Simulation summary

Calculations on In3Mg in #221 with DFT-LDA yield a unit cell volume of 91.75 Å³ and a number of formula units Z of 1.
With r2SCAN meta-GGA, we obtain for I2NbS2 in #12 a unit cell volume of 619.0 Å³, a number of atoms in the cell of 20 and a volume per atom of 30.95 Å³.
Calculations on mercuric fluoride in #141 with GGA-PBE yield a unit cell volume (Z = 4) of 282.6 Å³.
With r2SCAN meta-GGA, we obtain for TiRuSi in Pnma a unit cell volume (Z = 4) of 173.1 Å³.
Calculations on BiScZr in #139 with r2SCAN meta-GGA yield a unit cell volume (12 atoms) of 291.6 Å³.
With vdW-DF-cx, we obtain for iridium a unit cell volume (4 atoms) of 56.87 Å³.
With r2SCAN meta-GGA, we obtain for La3Cu4Au2 in C2/m a unit cell volume of 395.1 Å³ and a number of formula units Z of 2.
With GGA-PBE, we obtain for CeOPRu in #129 a unit cell volume of 129.4 Å³ and a number of formula units Z of 2.
Calculations on Cd7Se6Te in #160 with Stillinger-Weber (force field) yield a unit cell volume (hexagonal axes) of 1198 Å³, a number of atoms in the cell of 42 and a volume per atom of 28.51 Å³.
With r2SCAN meta-GGA, we obtain for Pd4Si2Sr3 in #12 a unit cell volume of 415.4 Å³ and a number of formula units Z of 2.
With GGA-PBEsol, we obtain for TiRu3CN3 in P3m1 a unit cell volume (8 atoms) of 79.76 Å³.
Calculations on AsGa5N4 in #119 with GFN1-xTB (tight binding) yield a unit cell volume (Z = 2) of 297.8 Å³ and a volume per atom of 14.89 Å³.